Simulation summary

Formula; Space group; Method; Vibrational free energy (50 K) [meV/atom]; Vibrational free energy (100 K) [meV/atom]; Vibrational free energy (200 K) [meV/atom]; Vibrational free energy (298 K) [meV/atom]; Vibrational free energy (600 K) [meV/atom]; Vibrational free energy (1000 K) [meV/atom]
ZnHg2Te3; Cc, no. 9; r2SCAN+rVV10; 15; 6; -29; -75; -261; -567
NiBaTeO6; P312, no. 149; r2SCAN+U; 72; 70; 61; 45; -38; -203